{"formula": "monoclinic V₂W₂FeB₄", "sg": "No. 12", "xc": "DFT (r2SCAN)", "unit cell volume (18 atoms) [Å³]": 175.9, "volume per atom [Å³]": 9.770}
{"formula": "orthorhombic Co₄Pt₃", "sg": "No. 65", "xc": "DFT (r2SCAN)", "volume of the conventional unit cell [Å³]": 363.7, "number of atoms in the cell": 28}
{"formula": "MgIrNiGa", "sg": "F-43m", "xc": "HSEsol", "unit-cell volume (16 atoms) [Å³]": 210.2, "volume per atom [Å³]": 13.14}
{"formula": "tetragonal CoNi", "sg": "No. 129", "xc": "optB86b-vdW", "conventional cell volume (Z = 2) [Å³]": 42.26}
{"formula": "Mg2CuScS4", "sg": "Pmm2", "xc": "PET-OMAD-S (machine-learned potential)", "unit cell volume [Å³]": 171.8, "number of formula units Z": 1, "volume per atom [Å³]": 21.48}
{"formula": "orthorhombic BNH₅Br", "sg": "No. 36", "xc": "rev-vdW-DF2", "conventional cell volume [Å³]": 342.6, "number of formula units Z": 4}
{"formula": "tetragonal CaMnO₂", "sg": "No. 141", "xc": "DFT (LDA)", "volume of the unit cell (Z = 8) [Å³]": 369.4}
{"formula": "orthorhombic calcium fluoride", "sg": "No. 58", "xc": "DFT (r2SCAN)", "volume of the conventional unit cell [Å³]": 94.99, "number of formula units Z": 2, "volume per atom [Å³]": 15.83}
{"formula": "tetragonal ZrMo₂B₂", "sg": "No. 127", "xc": "DFT (r2SCAN)", "unit cell volume (Z = 2) [Å³]": 124.2}
{"formula": "trigonal silver aluminium sulfide", "sg": "No. 156", "xc": "r²SCAN+rVV10", "volume of the unit cell (Z = 1) [Å³]": 72.52}
{"formula": "cubic RuGe", "sg": "No. 221", "xc": "DFT (LDA)", "unit cell volume [Å³]": 26.44, "number of atoms in the cell": 2}
{"formula": "Cs4BaSr3Sb3AsO12", "sg": "P3", "xc": "DFT (r2SCAN)", "volume of the unit cell [Å³]": 530.9, "number of atoms in the cell": 24, "volume per atom [Å³]": 22.12}